formula  symmetry  theory  effective density of states for holes at room temperature [per cm³]  valence-band separation E<sub>v1</sub> − E<sub>v2</sub> within the VBM spin channel [eV]  absolute VBM↑–VBM↓ separation [eV]
monoclinic CaTl<sub>2</sub>K<sub>3</sub>O<sub>6</sub>  C2/m  r²SCAN  3.9e+20  0.00  0.28
trigonal Mn<sub>3</sub>Cs<sub>6</sub>Cl<sub>14</sub>  P3  r2SCAN+U+rVV10  9.7e+20  0.00  0.86
triclinic UCs<sub>2</sub>I<sub>4</sub>Br<sub>2</sub>  P-1  r2SCAN+U  7.9e+19  0.02  0.29
C20H22N2NiO10S2  P-1  r2SCAN+rVV10  8.4e+20  0.52  0.41